With r2SCAN + spin-orbit coupling, we obtain for bismuth indate in R-3, No. 148 a r2SCAN-calculated gap including spin-orbit effects of 1.99 eV. Calculations on Na3Y2BiSe6 in C2/m with r2SCAN + spin-orbit coupling yield a r2SCAN-calculated gap including spin-orbit effects of 2.30 eV. With r2SCAN + spin-orbit coupling, we obtain for CsS8Y5 in C2/m, No. 12 a r2SCAN-calculated gap including spin-orbit effects of 2.55 eV. Calculations on Cl2Cu2HgI2 in P2, No. 3 with r2SCAN + spin-orbit coupling yield a r2SCAN-calculated gap including spin-orbit effects of 0.49 eV. Measurements on Bi2S4Sn (hexagonal) find a band gap of 0.54 eV. With r2SCAN + spin-orbit coupling, we obtain for Bi2S4Sn in C2/m, No. 12 a r2SCAN-calculated gap including spin-orbit effects of 0.24 eV. With r2SCAN + spin-orbit coupling, we obtain for Br8Rb3SrTl3 in R-3m, No. 166 a r2SCAN-calculated gap including spin-orbit effects of 3.75 eV. Calculations on CuSe2Y in Pnma, No. 62 with r2SCAN + spin-orbit coupling yield a r2SCAN-calculated gap including spin-orbit effects of 1.53 eV. Calculations on Br2ClMgNa in Cmcm, No. 63 with r2SCAN + spin-orbit coupling yield a r2SCAN-calculated gap including spin-orbit effects of 4.66 eV.